First-principles data

Crystal	Symmetry	Theory	Result
TeSnO4	P213	r2SCAN+rVV10	unit cell volume (24 atoms) 389.0 Å³; volume per atom 16.21 Å³
MgYAlPb2	P3m1	DFT (LDA)	unit cell volume (5 atoms) 130.6 Å³; volume per atom 26.12 Å³
Au2Ca2BiSb	P-4m2	DFT-HSE06	volume of the conventional unit cell 159.9 Å³; number of formula units Z 1
Ir2CuZn3	Cmmm	DFT-r2SCAN	unit cell volume 159.0 Å³; number of formula units Z 2
In2Al4P3Sb3	P3m1	rVV10	cell volume V 330.8 Å³; number of atoms in the cell 12
FeNi2Al3As2	Pc	DFT-r2SCAN	unit-cell volume (16 atoms) 278.1 Å³
In6NP4As	P3m1	r2SCAN+D4	cell volume 290.2 Å³; number of formula units Z 1
Hf6VZn5	Cmmm	DFT-PBEsol	volume of the unit cell (Z = 2) 416.4 Å³
HfTiLi	P4/nmm	DFT-r2SCAN	unit cell volume (Z = 2) 120.1 Å³; volume per atom 20.02 Å³
MgSnO2(OH)2	Pm	r2SCAN+rVV10	volume of the unit cell 79.04 Å³; number of formula units Z 1; volume per atom 9.880 Å³
Li5Ir2Ga3	R-3m	DFT-r2SCAN	conventional cell volume (hexagonal axes) 810.6 Å³; number of formula units Z 6; volume per atom 13.51 Å³
TaNbMo	P3m1	DFT-PBE	unit cell volume 51.79 Å³; number of atoms in the cell 3
VMoSe4	P-6m2	r2SCAN+rVV10	unit cell volume (Z = 1) 123.6 Å³; volume per atom 20.60 Å³
Pt2STe3	C2/m	r2SCAN+D3(BJ)	unit cell volume (24 atoms) 618.7 Å³
Cr3Al2Ge4	Fdd2	DFT-r2SCAN	volume of the conventional unit cell 1042 Å³; number of formula units Z 8
PbGe2Br6	C2/m	r2SCAN+rVV10	cell volume V (Z = 2) 564.9 Å³
CsAg2GaF6	R-3	DFT-r2SCAN	cell volume V (hexagonal axes) 510.0 Å³; number of atoms in the cell 30; volume per atom 17.00 Å³
PtPdNi2Si2	P4mm	DFT-r2SCAN	volume of the conventional unit cell (6 atoms) 75.55 Å³
BaReOs3Si4	Cm	BEEF-vdW	cell volume V 320.4 Å³; number of formula units Z 2
hexagonal plutonium sesquioxide	-	MACE-MPA-0 (machine-learned potential)	volume of the unit cell (Z = 1) 73.94 Å³
BaFe2As2	I4/mmm	DFT-r2SCAN	unit cell volume 215.2 Å³; number of atoms in the cell 10
chromium diboride (CrB2)	P6_3/mmc	DFT-r2SCAN	unit cell volume (12 atoms) 93.00 Å³
La8Ir24AuAl15	Cmm2	DFT-r2SCAN	conventional cell volume (96 atoms) 1693 Å³
In4NSbPAs	Cm	optB88-vdW	unit-cell volume (Z = 2) 425.3 Å³
antifluorite potassium hexabromoplatinate(IV)	-	DFT-PBEsol	unit cell volume 1076 Å³; number of atoms in the cell 36
CoAgCu4	R-3m	DFT-PBEsol	unit-cell volume (hexagonal axes, 18 atoms) 262.1 Å³
Ni	Fm-3m	DFT-PBE	unit-cell volume (4 atoms) 43.46 Å³
YAlO3	R-3c	revPBE	unit cell volume (hexagonal axes, Z = 6) 317.8 Å³; volume per atom 10.59 Å³
GaIn3As4	P-3m1	DFT-PBEsol	unit-cell volume 174.7 Å³; number of formula units Z 1
LiAgSc2S4	Imma	DFT-r2SCAN	cell volume V (Z = 4) 600.3 Å³
C16H16N4O	P-1	r2SCAN+rVV10	cell volume V 646.8 Å³; number of formula units Z 2
Cd2CoFeO6	R-3	r2SCAN+U	cell volume V (hexagonal axes, 30 atoms) 312.6 Å³